DFT results

With SCAN+rVV10, we obtain for Sr₂CaPbSe₄ [P2/m, #10] a calculated largest Eg near the Fermi energy of 2.532 eV and a calculated E_gap (HOMO-LUMO) of 2.532 eV.

With mBJ, we obtain for CuAu-ordered InGaP2 [P-4m2] (-2.4% biaxial strain in the (001) plane) a harmonic mean of the directional hole effective masses of 0.279 m₀.

Calculations on Ru₅InSi₄ [P4/mmm, #123] with DFT (r2SCAN) yield an optical reflectivity R at 450 nm of 42 %, an optical reflectivity R at 550 nm of 45 %, an optical reflectivity R at 633 nm of 43 % and an optical reflectivity R at 650 nm of 42 %.

With r2SCAN+U, we obtain for Ba₂W₃O₁₀ [C2/m, #12] a mean atomic volume of 14 Å^3/atom.

Calculations on Ti₆Mo₂Al₃Co [Cmmm, #65] with PET-OMat-S (machine-learned potential) yield a bulk modulus K of 129 GPa.

With DFT (r2SCAN), we obtain for Lu₂Pd₂O₇ [Fd3̄m, #227] a calculated direct gap Eg^dir of 1.88 eV.

Calculations on LiTl2GaF6 [Fm-3m] with DFT (r2SCAN) yield a density-of-states mass of conduction electrons of 1.2 m₀, a Nc at 300 K of 3.3e+19 cm⁻³, a CB1–CB2 separation of 1.23 eV, a hole mass of 2.0 m₀, a hole density-of-states effective mass of 10 m₀ and a NV (300 K) of 8e+20 cm⁻³.

Calculations on Cs₂PuBr₄Cl₂ [C2/m, #12] with r2SCAN+rVV10 yield a magnitude of the Pu spin magnetic moment with spin-orbit coupling of 3.71 Bohr magnetons.